Computed values

* wurtzite-stannite ZnCu₂GeS₄ in No. 31, antisite germanium on the zinc sublattice (GeZn): r2SCAN with HSE06 band edges (remark: further charges may be stable) 0–0 transition energy for electron capture starting from charge state +1 1.25 eV, lattice relaxation energy for electron capture by the +1 charge state 0.29 eV, ⟨ħω⟩ (e⁻ capture, initial q = +1) 34 meV, lower bound on the HR factor for electron capture at charge +1 8.6, configuration-coordinate crossing-point barrier for electron capture by the +1 charge state 0.78 eV, peak photon energy emitted if electron capture by the +1 charge state is radiative 0.95 eV